Calculated properties

- LiSrPdAs$_2$ [I$\bar{4}$m2]: r2SCAN Drude plasma frequency 4.03 eV, RMS Fermi velocity 6.84 ×10⁵ m/s, ρλ 21.0 ×10⁻¹⁶ Ω m², lowest plasma frequency ω$_p$ 3.96 eV, max. plasma freq. 4.06 eV, product of bulk resistivity and mean free path (ρ$_{0λ}$) along the optimal axis 20.7 ×10⁻¹⁶ Ω m²
- CaIrGa [Imma]: r2SCAN Drude plasma frequency 5.04 eV, RMS Fermi velocity 6.41 ×10⁵ m/s, ρλ 13.4 ×10⁻¹⁶ Ω m², lowest plasma frequency ω$_p$ 3.70 eV, max. plasma freq. 5.91 eV, product of bulk resistivity and mean free path (ρ$_{0λ}$) along the optimal axis 10.3 ×10⁻¹⁶ Ω m²
- Hf$_3$Pd$_2$Cu$_2$As$_4$ [Pm]: r2SCAN Drude plasma frequency 2.32 eV, RMS Fermi velocity 3.13 ×10⁵ m/s, ρλ 30.3 ×10⁻¹⁶ Ω m², lowest plasma frequency ω$_p$ 2.15 eV, max. plasma freq. 2.56 eV, product of bulk resistivity and mean free path (ρ$_{0λ}$) along the optimal axis 25.9 ×10⁻¹⁶ Ω m²
- Sr$_2$YS$_3$ [Fddd]: r2SCAN+rVV10 Drude plasma frequency 3.46 eV, RMS Fermi velocity 6.30 ×10⁵ m/s, ρλ 26.7 ×10⁻¹⁶ Ω m², lowest plasma frequency ω$_p$ 3.28 eV, max. plasma freq. 3.57 eV, product of bulk resistivity and mean free path (ρ$_{0λ}$) along the optimal axis 24.9 ×10⁻¹⁶ Ω m²
- TiMnCo$_2$Ir$_2$In$_2$ [P$\bar{4}$m2]: r2SCAN Drude plasma frequency 2.82 eV, RMS Fermi velocity 3.70 ×10⁵ m/s, ρλ 25.0 ×10⁻¹⁶ Ω m², lowest plasma frequency ω$_p$ 2.07 eV, max. plasma freq. 3.12 eV, product of bulk resistivity and mean free path (ρ$_{0λ}$) along the optimal axis 21.1 ×10⁻¹⁶ Ω m²
- YZr5Al3 [P63/mcm]: r2SCAN Drude plasma frequency 3.08 eV, RMS Fermi velocity 3.26 ×10⁵ m/s, ρλ 18.0 ×10⁻¹⁶ Ω m², lowest plasma frequency ω$_p$ 2.89 eV, max. plasma freq. 3.43 eV, product of bulk resistivity and mean free path (ρ$_{0λ}$) along the optimal axis 14.0 ×10⁻¹⁶ Ω m²
- TbIrIn [P$\bar{6}$2m]: r2SCAN Drude plasma frequency 3.20 eV, RMS Fermi velocity 3.76 ×10⁵ m/s, ρλ 19.6 ×10⁻¹⁶ Ω m², lowest plasma frequency ω$_p$ 2.59 eV, max. plasma freq. 4.16 eV, product of bulk resistivity and mean free path (ρ$_{0λ}$) along the optimal axis 11.4 ×10⁻¹⁶ Ω m²
- Ba2Ag5In5 [Pmmm]: r2SCAN Drude plasma frequency 4.24 eV, RMS Fermi velocity 6.29 ×10⁵ m/s, ρλ 19.1 ×10⁻¹⁶ Ω m², lowest plasma frequency ω$_p$ 3.39 eV, max. plasma freq. 5.34 eV, product of bulk resistivity and mean free path (ρ$_{0λ}$) along the optimal axis 13.7 ×10⁻¹⁶ Ω m²
- CuPtCl$_5$ [C2/c]: r2SCAN+U+rVV10 Drude plasma frequency 0.52 eV, RMS Fermi velocity 1.18 ×10⁵ m/s, ρλ 252 ×10⁻¹⁶ Ω m², lowest plasma frequency ω$_p$ 0.29 eV, max. plasma freq. 0.80 eV, product of bulk resistivity and mean free path (ρ$_{0λ}$) along the optimal axis 128 ×10⁻¹⁶ Ω m²
- TiRh [P4/mmm]: r2SCAN Drude plasma frequency 5.29 eV, RMS Fermi velocity 3.71 ×10⁵ m/s, ρλ 7.46 ×10⁻¹⁶ Ω m², lowest plasma frequency ω$_p$ 4.74 eV, max. plasma freq. 6.26 eV, product of bulk resistivity and mean free path (ρ$_{0λ}$) along the optimal axis 5.92 ×10⁻¹⁶ Ω m²
- CsAmS$_2$ [R$\bar{3}$m]: r2SCAN+rVV10 Drude plasma frequency 1.29 eV, RMS Fermi velocity 1.75 ×10⁵ m/s, ρλ 61.1 ×10⁻¹⁶ Ω m², lowest plasma frequency ω$_p$ 0.30 eV, max. plasma freq. 1.57 eV, product of bulk resistivity and mean free path (ρ$_{0λ}$) along the optimal axis 42.4 ×10⁻¹⁶ Ω m²
- HfTaMn$_2$Ir$_2$Al$_2$ [P$\bar{4}$m2]: r2SCAN Drude plasma frequency 2.13 eV, RMS Fermi velocity 2.29 ×10⁵ m/s, ρλ 26.3 ×10⁻¹⁶ Ω m², lowest plasma frequency ω$_p$ 2.01 eV, max. plasma freq. 2.19 eV, product of bulk resistivity and mean free path (ρ$_{0λ}$) along the optimal axis 25.7 ×10⁻¹⁶ Ω m²
- Zn11In3 [Immm]: r2SCAN Drude plasma frequency 8.41 eV, RMS Fermi velocity 12.2 ×10⁵ m/s, ρλ 8.97 ×10⁻¹⁶ Ω m², lowest plasma frequency ω$_p$ 8.09 eV, max. plasma freq. 8.68 eV, product of bulk resistivity and mean free path (ρ$_{0λ}$) along the optimal axis 8.56 ×10⁻¹⁶ Ω m²
- La$_2$MgPt$_4$Si$_3$ [P$\bar{4}$m2]: r2SCAN Drude plasma frequency 3.93 eV, RMS Fermi velocity 5.33 ×10⁵ m/s, ρλ 17.7 ×10⁻¹⁶ Ω m², lowest plasma frequency ω$_p$ 2.21 eV, max. plasma freq. 4.55 eV, product of bulk resistivity and mean free path (ρ$_{0λ}$) along the optimal axis 13.3 ×10⁻¹⁶ Ω m²
- TiGe [Cmcm]: r2SCAN Drude plasma frequency 2.82 eV, RMS Fermi velocity 3.28 ×10⁵ m/s, ρλ 22.1 ×10⁻¹⁶ Ω m², lowest plasma frequency ω$_p$ 2.73 eV, max. plasma freq. 2.99 eV, product of bulk resistivity and mean free path (ρ$_{0λ}$) along the optimal axis 19.5 ×10⁻¹⁶ Ω m²
- CaIrGe$_2$ [Cmcm]: r2SCAN Drude plasma frequency 4.50 eV, RMS Fermi velocity 6.02 ×10⁵ m/s, ρλ 15.3 ×10⁻¹⁶ Ω m², lowest plasma frequency ω$_p$ 3.48 eV, max. plasma freq. 5.30 eV, product of bulk resistivity and mean free path (ρ$_{0λ}$) along the optimal axis 11.8 ×10⁻¹⁶ Ω m²
- La$_6$SnSb [P4/mmm]: r2SCAN Drude plasma frequency 4.15 eV, RMS Fermi velocity 4.11 ×10⁵ m/s, ρλ 12.3 ×10⁻¹⁶ Ω m², lowest plasma frequency ω$_p$ 3.89 eV, max. plasma freq. 4.28 eV, product of bulk resistivity and mean free path (ρ$_{0λ}$) along the optimal axis 11.6 ×10⁻¹⁶ Ω m²
- Mg$_2$Pt$_3$Si$_2$ [R3m]: r2SCAN Drude plasma frequency 4.95 eV, RMS Fermi velocity 5.24 ×10⁵ m/s, ρλ 13.0 ×10⁻¹⁶ Ω m², lowest plasma frequency ω$_p$ 4.45 eV, max. plasma freq. 5.18 eV, product of bulk resistivity and mean free path (ρ$_{0λ}$) along the optimal axis 12.9 ×10⁻¹⁶ Ω m²
- MgIrPdZn [Pmmm]: r2SCAN Drude plasma frequency 5.69 eV, RMS Fermi velocity 8.33 ×10⁵ m/s, ρλ 13.2 ×10⁻¹⁶ Ω m², lowest plasma frequency ω$_p$ 4.83 eV, max. plasma freq. 6.29 eV, product of bulk resistivity and mean free path (ρ$_{0λ}$) along the optimal axis 11.0 ×10⁻¹⁶ Ω m²
- CrMoS$_4$ [P$\bar{6}$m2]: r2SCAN+rVV10 Drude plasma frequency 0.27 eV, RMS Fermi velocity 1.06 ×10⁵ m/s, ρλ 844 ×10⁻¹⁶ Ω m², lowest plasma frequency ω$_p$ 0.26 eV, max. plasma freq. 0.30 eV, product of bulk resistivity and mean free path (ρ$_{0λ}$) along the optimal axis 838 ×10⁻¹⁶ Ω m²
- Fe$_4$CoRh [C2/m]: r2SCAN Drude plasma frequency 5.76 eV, RMS Fermi velocity 5.71 ×10⁵ m/s, ρλ 10.9 ×10⁻¹⁶ Ω m², lowest plasma frequency ω$_p$ 5.46 eV, max. plasma freq. 5.96 eV, product of bulk resistivity and mean free path (ρ$_{0λ}$) along the optimal axis 9.89 ×10⁻¹⁶ Ω m²
- MgTaN$_2$ [I4$_1$/amd]: r2SCAN Drude plasma frequency 5.53 eV, RMS Fermi velocity 7.67 ×10⁵ m/s, ρλ 12.8 ×10⁻¹⁶ Ω m², lowest plasma frequency ω$_p$ 2.83 eV, max. plasma freq. 6.47 eV, product of bulk resistivity and mean free path (ρ$_{0λ}$) along the optimal axis 9.53 ×10⁻¹⁶ Ω m²
- BaSrLa$_2$Se$_4$ [P2/m]: r2SCAN+rVV10 Drude plasma frequency 3.69 eV, RMS Fermi velocity 5.92 ×10⁵ m/s, ρλ 22.2 ×10⁻¹⁶ Ω m², lowest plasma frequency ω$_p$ 3.50 eV, max. plasma freq. 3.79 eV, product of bulk resistivity and mean free path (ρ$_{0λ}$) along the optimal axis 21.2 ×10⁻¹⁶ Ω m²
- Ca2Zn5Ge3 [P-4m2]: r2SCAN Drude plasma frequency 4.43 eV, RMS Fermi velocity 6.93 ×10⁵ m/s, ρλ 18.9 ×10⁻¹⁶ Ω m², lowest plasma frequency ω$_p$ 2.58 eV, max. plasma freq. 5.10 eV, product of bulk resistivity and mean free path (ρ$_{0λ}$) along the optimal axis 14.8 ×10⁻¹⁶ Ω m²